First-principles data

cubic KSrHfNbO₆ (space group F4̄3m, #216) by DFT-r2SCAN → magnetic moment per atom 0.00 Bohr magnetons per atom
orthorhombic Na₂BeO₂ (space group Ibam, #72) by DFT-r2SCAN → magnetic moment per atom 0.00 Bohr magnetons per atom